First-principles data

Y6InSi2Te3 (C2/m); r2SCAN+rVV10; average net Bader charge per Y atom: 1.69 e; average net Bader charge per In atom: -1.67 e; average net Bader charge per Si atom: -2.12 e; average net Bader charge per Te atom: -1.41 e
AgBaSe2 (P4/nmm, #129); r2SCAN+rVV10; average net Bader charge per Ag atom: 0.23 e; average net Bader charge per Ba atom: 1.40 e; average net Bader charge per Se atom: -0.81 e
Ag3Ba2Pt (Fmmm, #69); DFT (r2SCAN); average net Bader charge per Ba atom: 1.31 e; average net Bader charge per Pt atom: -1.15 e; average net Bader charge per Ag atom: -0.49 e
CScY2Zn (P4/mmm, #123); DFT (r2SCAN); average net Bader charge per Y atom: 1.58 e; average net Bader charge per Sc atom: 1.45 e; average net Bader charge per Zn atom: -2.18 e; average net Bader charge per C atom: -2.42 e
CuGa2La (Cmmm, #65); DFT (r2SCAN); average net Bader charge per La atom: 1.48 e; average net Bader charge per Cu atom: -0.52 e; average net Bader charge per Ga atom: -0.48 e
NiCu4Zn4 (I4/mmm); DFT (r2SCAN); average net Bader charge per Ni atom: -0.27 e; average net Bader charge per Cu atom: -0.11 e; average net Bader charge per Zn atom: 0.18 e
Ga5Rh6Si (Immm, #71); DFT (r2SCAN); average net Bader charge per Rh atom: -0.68 e; average net Bader charge per Ga atom: 0.66 e; average net Bader charge per Si atom: 0.79 e
AgMgP (F-43m, #216); DFT (r2SCAN); average net Bader charge per Mg atom: 1.65 e; average net Bader charge per Ag atom: -0.06 e; average net Bader charge per P atom: -1.59 e